Calculated properties

B2 NiGa, (110) surface plane, sites: 1; the study of adsorption in the RPA (on RPBE's orbitals and r2SCAN's structures); RPA adsorption energy of H2O: -0.19 eV; RPA adsorption energy of NH3: -0.30 eV; E_ads(H2O) − E_ads(NH3) (RPA): 0.11 eV